DFT results

P4/mmm TaRu(101) on F-43m CdSe(110) by r2SCAN+rVV10 with HSE06 band edges (remark: this method failed a lab check: a barrier's change between two metals on one substrate) => Schottky barrier to the conduction band -0.40 eV, Schottky barrier to the valence band 1.79 eV
PdIn/BeTe(001) interface by r2SCAN with HSE06 band edges (remark: this method failed a lab check: a barrier's change between two contacts on one III–V crystal; this method failed a lab check: a barrier's change between two nitrides or other such compounds on Si or Ge) => Schottky barrier to the conduction band 1.76 eV, Schottky barrier to the valence band 0.646 eV
TiC(100) contact to monolayer WS2 by r2SCAN+rVV10 with HSE06 band edges (remark: this method failed a lab check: a barrier's change between two contacts, against spectra) => Schottky barrier to the conduction band 0.777 eV, Schottky barrier to the valence band 1.289 eV
TaNi2/diamond(100) interface by r2SCAN with HSE06 band edges (remark: this method failed its lab check) => Schottky barrier to the conduction band 4.26 eV, Schottky barrier to the valence band 1.04 eV